PET-OMat-S (machine-learned potential) gives CoPtGa8 (Cmmm) a ΔHf of -0.2 eV atom⁻¹. DFT (r2SCAN) gives Fe_Ni in Ni2As (Fm-3m) (1 in every 16 substituted) an electronic DOS in a window of about ±0.4 eV centered on the Fermi energy of 0.713 states/eV per atom and a largest single-site spin moment (m_max) of 2.356 Bohr magnetons. r2SCAN+U gives PuTiF6 (P-1) a magnetisation μ0M of 0.54 T. DFT (r2SCAN) gives ScPt2Ga7 (I4/mmm) (biaxial ε∥ = +2.4%, (110) plane) (remark: doubtful) an energy difference ΔE with respect to the unstrained lattice of 9.147 meV/atom.